Simulation summary

When PbInO(AsO4) (space group C2/c, #15) is calculated with HSE06, the computed band gap is 4.73 eV.

We ran HSE06 on Rb4Ni3F10 (space group I4/mmm) and found that its computed band gap is 6.11 eV.

We ran HSE06 on Sc3Pd2Ga3Si (space group P-62m, #189) and found that its computed band gap is 0.00 eV.

We ran GW (G0W0@PBEsol) on LiSc2TaO6 (space group R3, #146) (+2.25% biaxial strain in the (0001) plane) and found that its computed band gap is 6.15 eV.

When Ba2Bi2O5 (space group P2_1/c, #14) (+1.5% uniaxial strain along [010], other dimensions held) is calculated with r²SCANh, the computed band gap is 2.94 eV.

When Sc3Ru3Sn2Si (space group P-62m, #189) is calculated with r²SCAN, the computed band gap is 0.00 eV.

We ran LC-ωPBE on Cu3PS4 (space group Pmn21) (on the r2SCAN structure) and found that its computed band gap is 7.08 eV.

We ran M06-2X on RbCrTeO6 (space group P312, #149) (at 10 GPa) and found that its computed band gap is 5.30 eV.